DFT results

r2SCAN and r2SCAN+rVV10 run on tetragonal GaSb [P4_2/mnm] (remark: has imaginary modes) finished: highest polar longitudinal frequency = 243 cm-1 [measured: GaSb (sphalerite, F-43m): zone-centre LO phonon 233 cm⁻¹ (298 K)]
r²SCAN run on trigonal NaFeO2 [P31c], (10-10) surface plane finished: surface energy = 0.69 J/m²
r2SCAN+rVV10 run on triclinic C14H11N3O2 [P-1] finished: hole mass (at 9° from b) = 9.4 m_e, hole mass (at 13° from c) = 14 m_e
r2SCAN shifted to the HSE06 gap run on Cu3PuSe3 [R-3] finished: calculated onset above band gap = 0.24 eV, onset of direct absorption at 10 per μm = 2.23 eV, direct absorption at 589 nm = 5.2 per μm, efficiency of an ideal solar cell 0.5 μm thick by direct absorption = 24.1 %
r²SCAN run on Cu2SnSe2S [Cc], (13-1) surface finished: surface energy = 0.33 J/m²
r2SCAN+U run on Bi12MnO20 [C2] finished: other spins edge below the valence band top = 0.91 eV, other spins edge above the conduction band bottom = 0.62 eV
PBEsol run on tetragonal Ni7Pt [P4/mmm] finished: density of states within about 0.2 eV of the Fermi level = 1.616 states/eV per atom, spin polarisation near the Fermi level = -74.56 %, largest spin moment on one atom = 0.689 μB
r²SCAN run on tetragonal CuGaRhO4 [P4_122] finished: bulk over shear modulus = 2.75, longitudinal sound speed = 6.29 km/s, transverse sound speed = 3.11 km/s, mean sound speed = 3.49 km/s, Debye temperature = 474 K, minimum lattice thermal conductivity = 1.4 W/(m K)
r2SCAN+rVV10 with HSE06 band edges run on trigonal ordered ZnTe0.5Se0.5 [P3m1], missing Se atom (v_Se) finished: zero phonon line (hole capture at charge +1) = 0.97 eV, relaxation energy (hole capture at charge +1) = 0.97 eV, mean phonon energy (hole capture at charge +1) = 12 meV, lower bound on the Huang Rhys factor (hole capture at charge +1) = 81.7, classical barrier to nonradiative capture (hole capture at charge +1) = 0.00 eV
r²SCAN run on hexagonal Sr4Al5 [P6_3/mmc] finished: plasma frequency = 2.38 eV, rms Fermi velocity = 3.50 ×10⁵ m/s, resistivity times mean free path = 31.8 ×10⁻¹⁶ Ω m², lowest plasma frequency = 2.23 eV, highest plasma frequency = 2.66 eV, resistivity times mean free path along best axis = 26.3 ×10⁻¹⁶ Ω m²
r²SCAN run on SrAg3F6 [Cmmm] finished: formation energy = -2.09 eV per atom
PBEsol run on rhombohedral InBAl3N5 [R3m] finished: lowest optical phonon at the zone centre (negative if imaginary) = 74.98 cm⁻¹
HSE06 run on orthorhombic Cd2ZnO3 [Imm2], O interstitial (O_i) finished: transition level above valence band (+1/0) = 0.59 eV, transition level below conduction band (+1/0) = 0.67 eV
r2SCAN+rVV10 run on Ir(111) on BaO-ended BaZrO3(001) (cubic perovskite structure) finished: spacing = 2.62 Å
r2SCAN with HSE06 band edges run on rhombohedral RbPt2S3 [R-3m], Cl-on-S substitution (Cl_S), at the defect's most favorable μ limit finished: formation energy with Fermi level in mid gap = 2.19 eV
HSE06 + spin-orbit coupling run on monoclinic FeRuP4 [P2/m], n-type conduction finished: highest power factor over relaxation time (300 K) = 8.5 ×10¹⁰ W/(m K² s), highest power factor over relaxation time (600 K) = 24 ×10¹⁰ W/(m K² s), highest power factor over relaxation time (900 K) = 48 ×10¹⁰ W/(m K² s)